With GGA-PBEsol, we obtain for orthorhombic Li$_2$GeS$_3$ (Imm2, orthorhombic) an atomic volume of 20.1 A^3/atom.
With r²SCAN+rVV10, we obtain for triclinic FeMo$_2$Te$_4$ (iron molybdenum telluride) (P1, triclinic) an average partial charge on iron by Bader partitioning of 0.36 e, an average partial charge on molybdenum by Bader partitioning of 0.60 e and an average partial charge on tellurium by Bader partitioning of -0.39 e.
Calculations on orthorhombic Nd$_2$NiO$_4$ (neodymium nickel oxide) (Cmce, orthorhombic) with r²SCAN+U yield an electron DOS mass m$_{de}$ of 1.5 m_0, a conduction band effective density of states N$_c$ at 300 K of 4.7e+19 per cm³, a gap to the next-higher conduction band in the same spin channel of 0.10 eV, an effective hole mass of 1.1 m_0, a DOS effective mass m*$_{DOS}$ (holes) of 2.6 m_0 and a valence band effective density of states N$_v$ at 300 K of 1e+20 per cm³.
With HSE06 with spin–orbit coupling, we obtain for tetragonal Ag$_6$GeO$_4$(SO$_4$) (I4$_1$/amd, tetragonal) an effective mass of electrons of 0.61 m_0.
With r²SCAN, we obtain for ScCo3Ge2 (P63/mmc) (no spin) a formation energy per atom of -0.31 eV per atom.
With GGA-PBEsol, we obtain for orthorhombic K$_2$Na$_2$MgZn$_3$P$_4$ (Fmm2, orthorhombic) (uniaxial [100] strain of +3%) a lowest q = 0 optical phonon frequency ν$_{opt}$ (minus sign if imaginary) of 93.28 cm⁻¹.
Calculations on rhombohedral Tb$_2$CoGeO$_6$ (R$\bar{3}$, rhombohedral) with r²SCAN+rVV10 yield a theoretical density of 8.22 g/cm3 and a decomposition energy (negative if stable) of 56 meV per atom.
Calculations on NaMnSe2 (I-4m2) with DFT-LDA yield a DOS within ~0.2 eV of E$_F$ of 0.339 states/eV per atom, a Fermi-surface average of v$_F$ of 3.960 10⁵ m/s, a spin polarisation near the Fermi level of 99.80 % and a highest spin moment of any atom of 4.011 μB.
Calculations on monoclinic Ge$_2$BrCl$_3$ (C2/m, monoclinic) with r²SCAN+rVV10 yield a valence-band separation E$_{v1}$ − E$_{v2}$ of 0.09 eV.
Calculations on monoclinic Ca$_2$Cu$_2$Zn intermetallic (C2/c, monoclinic) with r²SCAN yield an incompressibility of 52 GPa.
Calculations on the B-vacancy pair (B$_\text{Ga}$–V$_\text{Ga}$) in GaN (gallium nitride) with HSE (remark: B_Ga–v_Ga can rearrange into a lower defect; shallow levels aren't counted) yield a lower limit of the stable charge-state range of -3 e.
With r²SCAN with spin–orbit coupling, we obtain for hole transport in tetragonal BeSiSb$_2$ (I$\bar{4}$2d, tetragonal) (remark: The undoped crystal's own electrons and holes change the coefficient by 10 μV/K or more up to 10¹⁸ per cm³ at 600 K and up to 10¹⁹ at 900 K, and the second set's often at heavier doping and lower temperature too. Those values hang on the gap, and on giving electrons and holes the same relaxation time. r2SCAN usually makes a gap too narrow. HSE06 gives these bands a gap of 0.73 eV) a maximum power factor per unit relaxation time (PF/τ) at 300 K of 4.8 ×10¹⁰ W/(m K² s), a maximum power factor per unit relaxation time (PF/τ) at 600 K of 19 ×10¹⁰ W/(m K² s) and a maximum power factor per unit relaxation time (PF/τ) at 900 K of 39 ×10¹⁰ W/(m K² s).
Calculations on rhombohedral Li$_4$Ta$_3$NbO$_{12}$ (lithium tantalum niobium oxide) (R3, rhombohedral) with r²SCAN (remark: signs depend on the cell's orientation) yield an optical-phonon contribution to the Pockels tensor element r$_{33}$ of -23.4 pm/V, an optical-phonon contribution to the Pockels tensor element r$_{51}$ of -12.4 pm/V, an optical-phonon contribution to the Pockels tensor element r$_{13}$ of -7.72 pm/V, an optical-phonon contribution to the Pockels tensor element r$_{22}$ of 3.27 pm/V, an optical-phonon contribution to the Pockels tensor element r$_{11}$ of 0.27 pm/V and an optical-phonon contribution to the Pockels tensor element r$_{41}$ of 0.02 pm/V.
With r²SCAN, we obtain for monoclinic YTa$_3$O$_9$ (yttrium tantalum oxide) (P2$_1$/m, monoclinic) a calculated energy gap of 3.91 eV.
With r²SCAN, we obtain for tetragonal YGaSi (yttrium gallium silicide) (I4$_1$md, tetragonal) a resistivity–mean free path product along the worst axis of 68.0 ×10⁻¹⁶ Ω m².
Calculations on amorphous Si73Al27 oxynitride with 36% N with r²SCAN+rVV10 (remark: a learned potential made the glass) yield a density (d) of 2.815 g/cm3, a tensile modulus of 150.645 GPa, a mean coordination of the cations of 4.025, a bond length averaged over all bonds of 1.714 Å and an energy of formation from the elements of -2.244 eV per atom.